Calculated properties

crystal, space group, functional, result
Sc6C2O, Pnnm, r2SCAN, mean Bader charge (Sc) 1.20 e; mean Bader charge (C) -2.55 e; mean Bader charge (O) -1.57 e
orthorhombic AlRu6Zr5, Immm, r2SCAN, mean Bader charge (Zr) 1.57 e; mean Bader charge (Ru) -1.54 e; mean Bader charge (Al) 1.38 e
monoclinic Mo5Ti, C2/m, r2SCAN, mean Bader charge (Ti) 1.21 e; mean Bader charge (Mo) -0.24 e
CaPt2Ga4, Pnma, r2SCAN, mean Bader charge (Ca) 1.37 e; mean Bader charge (Pt) -1.46 e; mean Bader charge (Ga) 0.39 e
monoclinic Al2Ba2Bi3, C2/m, r²SCAN+rVV10, mean Bader charge (Ba) 1.27 e; mean Bader charge (Al) 0.94 e; mean Bader charge (Bi) -1.47 e
orthorhombic CuF6Sr2, Cmce, r2SCAN, mean Bader charge (Sr) 1.73 e; mean Bader charge (Cu) 1.37 e; mean Bader charge (F) -0.81 e
orthorhombic GeSc3Te2, Fddd, r2SCAN, mean Bader charge (Sc) 1.58 e; mean Bader charge (Ge) -2.03 e; mean Bader charge (Te) -1.36 e
SrPt2B2C, I4/mmm, r2SCAN, mean Bader charge (Sr) 1.45 e; mean Bader charge (Pt) -0.55 e; mean Bader charge (B) 1.01 e; mean Bader charge (C) -2.38 e